Calculated properties

## LaMg$_{2}$Ru (space group Cmcm, orthorhombic)
r²SCAN results
imaginary part of the interband dielectric function at 3 eV: 10
imaginary part of the interband dielectric function at 5 eV: 4.8

## HfAuAl (space group P-62m, hexagonal)
r²SCAN results
imaginary part of the interband dielectric function at 3 eV: 18
imaginary part of the interband dielectric function at 5 eV: 10

## La5Zn2Ga5 (space group C2/m)
r²SCAN results
imaginary part of the interband dielectric function at 3 eV: 11
imaginary part of the interband dielectric function at 5 eV: 7.7

## LaPdAgIn (space group R3m)
r²SCAN results
imaginary part of the interband dielectric function at 3 eV: 9.1
imaginary part of the interband dielectric function at 5 eV: 6.7